Simulation summary

formula & space group & system & method & remark & result & expt. \\
\hline
α-Mg2V2O7 & P21/c & -3% uniaxial strain along [010], other dimensions held & GGA-PBEsol & - & lowest optical phonon frequency at Γ (imaginary shown as negative) 106.6 cm-1 & - \\
Al$_2$Ga$_2$P$_3$Sb & No. 160 & - & r²SCAN & - & lowest optical phonon frequency at Γ (imaginary shown as negative) 51.52 cm-1 & - \\
TaAsS & P21/c & - & r²SCAN & - & lowest optical phonon frequency at Γ (imaginary shown as negative) 31.65 cm-1 & - \\
NbSnZn$_6$ & No. 123 & - & MACE-MPA-0 (machine-learned potential) & - & lowest optical phonon frequency at Γ (imaginary shown as negative) 35.90 cm-1 & - \\
niobium(V) oxide & No. 12 & -0.8% uniaxial strain along [100] & GGA-PBEsol & - & lowest optical phonon frequency at Γ (imaginary shown as negative) 90.63 cm-1; average high-frequency dielectric constant 4.279; direction-averaged n(0) 2.068 & unstrained Nb2O5 (B, C2/c): refractive index 2.64 (at 632.8 nm) \\
CCu$_3$ & No. 182 & - & vdW-DF-C09 & - & lowest optical phonon frequency at Γ (imaginary shown as negative) 85.82 cm-1 & - \\
BeZn3Se2Te2 & Pmm2 & - & PET-OMat-S+D3(BJ) (machine-learned potential) & - & lowest optical phonon frequency at Γ (imaginary shown as negative) 44.91 cm-1 & - \\
CN$_2$Nb$_4$Si & No. 25 & - & PET-OMat-S (machine-learned potential) & - & lowest optical phonon frequency at Γ (imaginary shown as negative) 110.4 cm-1 & - \\
MAX-phase CGaMo$_2$ & - & +1% biaxial strain in the (0001) plane & HSE06 & - & lowest optical phonon frequency at Γ (imaginary shown as negative) 83.52 cm-1 & - \\
AlHgZr$_2$ & No. 139 & - & PET-OMat-S (machine-learned potential) & - & lowest optical phonon frequency at Γ (imaginary shown as negative) 105.4 cm-1 & - \\
TiPt6Pd & P4/mmm & +2% biaxial strain in the (001) plane & MACE-MPA-0 (machine-learned potential) & - & lowest optical phonon frequency at Γ (imaginary shown as negative) 79.49 cm-1 & - \\
Ir$_2$Zr & No. 65 & - & MACE-MPA-0 (machine-learned potential) & - & lowest optical phonon frequency at Γ (imaginary shown as negative) 73.98 cm-1 & - \\
Al$_5$As$_2$PSb$_2$ & No. 160 & - & PET-MAD-S 1.6 (machine-learned potential) & - & lowest optical phonon frequency at Γ (imaginary shown as negative) 42.08 cm-1; mean κ$_{lat}$ (T = 300 K) 28.61 W/m-K; in-plane (⊥ c) lattice thermal conductivity at 300 K 34.26 W/m-K; average κ$_L$ at 300 K (isotopically pure) 28.94 W/m-K & - \\
Ti$_3$W$_2$Zn & No. 65 & - & GGA-PBEsol & - & lowest optical phonon frequency at Γ (imaginary shown as negative) 109.5 cm-1; electron-phonon coupling constant λ 0.633; electron mean free path (EMFP) at 300 K 3.451 nm & - \\
Hg$_5$Se$_4$Te & No. 160 & +2.4% uniaxial strain along [0001], other dimensions held & Stillinger-Weber (force field) & - & lowest optical phonon frequency at Γ (imaginary shown as negative) 24.27 cm-1 & - \\
As$_2$Hg$_3$In$_3$PSe$_3$ & No. 8 & - & r²SCAN & - & lowest optical phonon frequency at Γ (imaginary shown as negative) 26.73 cm-1 & - \\
NOSe$_2$ & No. 2 & at 2 GPa & rVV10 & - & lowest optical phonon frequency at Γ (imaginary shown as negative) 44.21 cm-1 & - \\
LuS$_4$Ta & No. 15 & +1% uniaxial strain along [001] & GGA-PBEsol & - & lowest optical phonon frequency at Γ (imaginary shown as negative) 69.57 cm-1 & - \\
GeSnSrZn$_2$ & No. 107 & - & PET-OMAD-S (machine-learned potential) & - & lowest optical phonon frequency at Γ (imaginary shown as negative) -58.10 cm-1 & - \\
AuPdScZn & No. 216 & - & GGA-PBEsol & - & lowest optical phonon frequency at Γ (imaginary shown as negative) 86.82 cm-1 & - \\
Au2ZnSiS4 & I-4 & - & r²SCAN & - & lowest optical phonon frequency at Γ (imaginary shown as negative) -37.08 cm-1 & - \\
Ca3Zn5O8 & P3m1 & - & r²SCAN & - & lowest optical phonon frequency at Γ (imaginary shown as negative) 22.71 cm-1; mean κ$_{lat}$ (T = 300 K) 6.910 W/m-K; in-plane (⊥ c) lattice thermal conductivity at 300 K 8.784 W/m-K; c-axis phonon thermal conductivity κ$_{ph}$ at T = 300 K 3.161 W/m-K; average κ$_L$ at 300 K (isotopically pure) 7.041 W/m-K & - \\
4H-germanium & - & -1.6% uniaxial strain along [11-20] & r²SCAN & - & lowest optical phonon frequency at Γ (imaginary shown as negative) 51.36 cm-1 & - \\
As$_2$YZr & No. 166 & on the lattice of YZrP2 & GGA-PBEsol & - & lowest optical phonon frequency at Γ (imaginary shown as negative) 166.8 cm-1 & - \\
PbTa$_2$ & No. 139 & -2.4% biaxial strain in the (110) plane & GGA-PBEsol & - & lowest optical phonon frequency at Γ (imaginary shown as negative) 117.1 cm-1 & - \\
CdHgS$_4$Zn$_2$ & No. 111 & - & vdW-DF-cx & doubtful: the differences between the cells may be largely numerical noise or rounding & lowest optical phonon frequency at Γ (imaginary shown as negative) 36.08 cm-1 & - \\
CrMoN & No. 129 & on the lattice of NbCrN & GGA-PBEsol & - & lowest optical phonon frequency at Γ (imaginary shown as negative) 96.61 cm-1 & - \\
Ba$_2$BiO$_6$Sb & No. 148 & - & GGA-PBEsol & - & lowest optical phonon frequency at Γ (imaginary shown as negative) 18.94 cm-1 & - \\
LiMgPdSn-type CoFeMnSi & - & - & GGA-PBEsol & - & lowest optical phonon frequency at Γ (imaginary shown as negative) 262.2 cm-1 & - \\
Pb6ZnTe7 & I4/mmm & - & MACE-MPA-0 (machine-learned potential) & - & lowest optical phonon frequency at Γ (imaginary shown as negative) -100.9 cm-1 & - \\
Mo4GeC2Sb & P-6m2 & - & GGA-PBEsol & - & lowest optical phonon frequency at Γ (imaginary shown as negative) 57.13 cm-1 & - \\
CuPd$_7$ & No. 225 & - & GGA-PBEsol & - & lowest optical phonon frequency at Γ (imaginary shown as negative) 98.35 cm-1 & - \\